Computed values

[r2SCAN] zuktamrurite (FeP₂): unit cell volume (6 atoms) = 75.29 Å³
[MACE-MPA-0 (machine-learned potential)] Ba₂As (space group Fm3̄m): unit cell volume = 491.8 Å³, number of atoms in the cell = 12, volume per atom = 40.99 Å³
[r2SCAN] Al2NP (space group Cm): unit cell volume = 353.4 Å³, number of atoms in the cell = 24, volume per atom = 14.72 Å³
[PBEsol] zinc blende GaP: unit cell volume = 160.9 Å³, number of atoms in the cell = 8, volume per atom = 20.11 Å³
[r2SCAN] Mg₄PtCu (space group I422): unit cell volume (Z = 2) = 217.8 Å³
[PBEsol] NaGeAs (space group P63mc): unit cell volume = 140.0 Å³, number of atoms in the cell = 6
[PBE] brezinaite (Cr3S4) (space group C2/m): unit cell volume (14 atoms) = 237.1 Å³, volume per atom = 16.94 Å³
[r2SCAN] AlTaNbW₅ (space group Pm): unit cell volume = 130.1 Å³, number of formula units Z = 1
[PBE] TaMnCoAl (space group F4̄3m): unit cell volume (Z = 4) = 209.6 Å³
[HSE06] Na₂CdSn₃O₈ (space group R3̄m): unit cell volume (hexagonal axes) = 577.9 Å³, number of formula units Z = 3, volume per atom = 13.76 Å³
[LDA] zinc blende SnGe: unit cell volume (8 atoms) = 221.2 Å³, volume per atom = 27.65 Å³
[PET-OMat-S (machine-learned potential)] Al₆N₅P (space group Cm): unit cell volume = 286.1 Å³, number of formula units Z = 2